Calculated properties

BiO$_6$SbZr in P$\bar{3}$1c, #163 / r²SCAN shifted to the HSE06 gap / photon energy at which the direct absorption coefficient reaches 1 μm⁻¹ 3.88 eV / theoretical offset of the absorption onset above the band gap 0.46 eV / photon energy at which the direct absorption coefficient reaches 10 μm⁻¹ 4.78 eV / direct optical absorption coefficient α at λ = 589 nm 0.00 per μm / photovoltaic efficiency limit of a 0.5 μm film from direct optical transitions 0.7 %
full-Heusler GaRu$_2$Ti / PBEsol+DMFT / maximum dynamically screened moment of a d shell in the paramagnetic state 0.102 μB / largest equal-time local magnetic moment of any d shell 1.510 μB / quasiparticle mass enhancement 1/Z 1.154
Ag2B2SeTe3 in C2 / HSE06 / electron band mass 0.28 m_0
Fe$_2$Si$_2$Th in I4/mmm, #139 / r²SCAN / bulk modulus K 126 GPa